When F-43m InP(110) on P-3m1 Mg3Nb6O11(01-12) is calculated with r²SCAN+rVV10, the interface separation energy is 1.42 J/m2, the minimum interfacial distance is 2.28 Å and the dipole potential step across the interface is 1.03 eV. We ran SG4 on AsAu₂Ca₂P in P3m1 (+1.8% shear strain between [0001] and [11-20]) and found that its minimum optical phonon frequency ω_min at the Γ point (imaginary modes negative) is 24.55 cm^-1. We ran r²SCAN on O₆SY₂ in C2/c and found that its distance to the convex hull is 0.0 meV/atom, its cohesive energy Ec is 6.09 eV atom⁻¹ and its calculated density is 4.79 g/cc. When Li on the Sr site in monazite-type O₄SeSr is calculated with HSE, the (1+/1−) defect level above the top of the valence band is 1.15 eV and the (1+/1−) defect level below the bottom of the conduction band is 4.81 eV. When CrFeCoSi in F-43m is calculated with RPA@PBEsol (remark: doubtful: it includes the strain energy of another functional's geometry), the formation energy from the elements is -0.2 eV atom⁻¹. We ran r²SCAN on L10 PtZn and found that its Re εr at 633 nm wavelength is -5.7 and its dielectric loss factor ε″ at 633 nm wavelength is 15. We ran r²SCAN on IrScTi in Pnma and found that its average interband ε₂ between 800 and 2500 nm is 27. We ran r²SCAN+SOC on a neutral C vacancy defect (site 1 of 2) in C₄SiTaTi₆ in P6̄m2 (48-atom cell) and found that its mean density of states in a window of roughly ±0.4 eV centred on EF is 0.485 states/eV per atom. We ran r²SCAN on Au₂BaSe₄Sn in I222 (remark: without LO-TO splitting) and found that its highest-frequency Γ mode without LO–TO splitting is 231 cm^-1. We ran r²SCAN + spin-orbit coupling on GaH2Cl3 in Cmcm and found that its magnitude of the valence-band spin splitting is 0.00 meV, its VB spin-splitting coefficient α is 0.00 eV Å, its CB spin splitting is 0.00 meV and its spin-splitting coefficient α for conduction electrons is 0.00 eV Å. When Co2PdSiO4 in Fmm2 (-1.5% biaxial strain in the (001) plane) is calculated with GGA-PBEsol, the computed electronic band gap is 0.0 eV. We ran r²SCAN+U on Mg₁₄NiO₁₆Sr in P4/mmm and found that its average net Bader charge per Sr atom is 1.46 e, its average net Bader charge per Mg atom is 1.74 e, its average net Bader charge per Ni atom is 1.24 e and its average net Bader charge per O atom is -1.70 e. We ran r²SCAN with HSE06 band edges on Si on the Al site in Al₅C₃N in P6₃/mmc (site 4e at 0 0 0.15, in the growth that favours it most) and found that its formation energy with the Fermi level at midgap is -0.35 eV. In the lab, N4Zr3 (cubic Th3P4 type, I-43d) shows a band gap of 1.6 eV (direct; spectroscopy combined with theory, soft X-ray spectroscopy). We ran HSEsol on N₄Zr₃ in R3̄m and found that its computed minimum direct band gap is 2.024 eV. We ran r²SCAN+rVV10 on CeK₃Np₂S₆ in C2/m and found that its computed electronic band gap is 0.5 eV. We ran r²SCAN on Rh₇Y₃Zn₂ in R3̄m and found that its small-sphere absorption in water over the 400–700 nm range is 14 μm²/μm³ and its small-sphere absorption in water over the 700–1350 nm range is 3.3 μm²/μm³. When Mg₂O₃V in I4/mmm is calculated with r²SCAN, the atomic volume is 10 Å3/atom. We ran r²SCAN+rVV10 on a Nb₂O₅ (001) (C2/c)/AlAs (110) (F4̄3m) stack and found that its interface separation energy is 1.16 J/m2, its minimum interfacial distance is 1.75 Å and its dipole potential step across the interface is 0.26 eV. We ran PBEsol+DMFT at 600 K on HfNTi in Cmmm and found that its spectral weight on magnetic ions normalised to the total at the poorer edge of the DMFT energy gap, assigned 0 if there is no gap or a broad band sets it is 0.00 %. When O on the F site complexed with O on the F site in CaF₂ in Fm3̄m is calculated with HSE, the complex binding energy for (O_{F}–O_{F})× from O_{F}× + O_{F}× (isolated defects minus complex) is 1.61 eV and the complex binding energy for (O_{F}–O_{F})′′ from O_{F}′ + O_{F}′ (isolated defects minus complex) is -0.67 eV. We ran r²SCAN+rVV10 on C₁₂H₁₆CaN₁₂O₁₆Rb₂ in C2/m and found that its distance to the convex hull is 4 meV/atom, its cohesive energy Ec is 4.97 eV atom⁻¹ and its calculated density is 2.23 g/cc. We ran r²SCAN on Ga₅Mg₆Sn in Immm and found that its atomic volume is 19 Å3/atom. We ran r²SCAN+rVV10 shifted to the HSE06 gap on Cs₂I₆InNa in Fm3̄m and found that its direct absorption coefficient at 589 nm is 2.2 per μm and its ideal solar cell efficiency η (thickness L = 0.5 μm, direct absorption) is 15.9 %. We ran GGA-PBEsol on a (110) surface slab of MgTiZn₂ (about 9 Å thick, with Al for the outermost Mg) and found that its mean density of states in a window of roughly ±0.2 eV centred on EF is 0.620 states/eV per atom.